Simulation summary

crystal & symmetry & functional & result \\
\hline
ordered AuTe0.5S0.5 & Cmc21, #36 & MACE-MPA-0 (machine-learned potential) & unit-cell volume (16 atoms) 420.9 Å³; volume per atom 26.31 Å³ \\
CaGe3Se4 & Cc, #9 & B3LYP & unit-cell volume 899.5 Å³; number of formula units Z 4; volume per atom 28.11 Å³ \\
intermetallic NbNi & R-3m, #166 & r2SCAN & volume of the conventional unit cell (hexagonal axes) 840.6 Å³; number of atoms in the cell 60 \\
alpha-AlF3 & - & PET-OMat-S+D3(BJ) (machine-learned potential) & unit cell volume (hexagonal axes) 265.1 Å³; number of atoms in the cell 24; volume per atom 11.05 Å³ \\
TlInV2O6 & R3 & PBEsol & conventional cell volume (hexagonal axes, Z = 3) 708.1 Å³ \\
KZnSb (potassium zinc antimonide) & P4/nmm, #129 & PET-OMAD-S (machine-learned potential) & unit-cell volume 167.4 Å³; number of formula units Z 2 \\
AlSc3GeO8 & Cm, #8 & MACE-MPA-0+D3(BJ) (machine-learned potential) & conventional cell volume 294.0 Å³; number of atoms in the cell 26; volume per atom 11.31 Å³ \\
intermetallic La3Co2Al3 & Cmcm, #63 & r2SCAN & unit cell volume 704.6 Å³; number of atoms in the cell 32 \\
Ba2S3 (barium sulfide) & I41md, #109 & r2SCAN & unit cell volume 592.9 Å³; number of atoms in the cell 20 \\
Co2AuCuSn4 & P-3m1 & PET-OMat-S (machine-learned potential) & cell volume 151.7 Å³; number of formula units Z 1 \\
Nb4Co3IrPb4 & P-43m & MS2 & cell volume V (Z = 1) 222.7 Å³ \\
Mn2O3 (manganese oxide) & C2/c, #15 & r²SCAN+U+rVV10 & unit-cell volume 414.0 Å³; number of atoms in the cell 40 \\
CuLaOTe & P4/nmm, #129 & r2SCAN & volume of the conventional unit cell (8 atoms) 163.5 Å³ \\
In7Sb (indium antimonide) & P-6m2, #187 & PET-MAD-S 1.6 (machine-learned potential) & unit cell volume 212.5 Å³; number of formula units Z 1 \\
Cd2SiO4 & I-42m & PBEsol & volume of the conventional unit cell 212.9 Å³; number of atoms in the cell 14 \\
cubic Laves phase Al2La & Fd-3m, #227 & PBE & cell volume V 541.2 Å³; number of formula units Z 8; volume per atom 22.55 Å³ \\
ZrCl2Br2 & P2/c & BEEF-vdW & unit cell volume 341.4 Å³; number of formula units Z 2 \\
Zn2WO4 & C2/c & LDA & unit cell volume 360.1 Å³; number of atoms in the cell 28 \\
Ga7N3SbAs3 & R3 & HSE06 & unit cell volume (hexagonal axes, Z = 3) 740.9 Å³; volume per atom 17.64 Å³ \\
MgNiCuIn & F-43m & r2SCAN & unit cell volume (16 atoms) 238.7 Å³ \\
AgCu8 & I4/mmm & r2SCAN & unit cell volume (Z = 2) 218.9 Å³ \\
BaGa2SnS6 & P1 & HSEsol & unit-cell volume 238.7 Å³; number of formula units Z 1; volume per atom 23.87 Å³ \\
intermetallic HfCrIr6 & P4/mmm, #123 & r2SCAN & unit-cell volume 116.7 Å³; number of formula units Z 1 \\
TlAsS2 & P21/c, #14 & r²SCAN0 & unit-cell volume 871.7 Å³; number of atoms in the cell 32; volume per atom 27.24 Å³ \\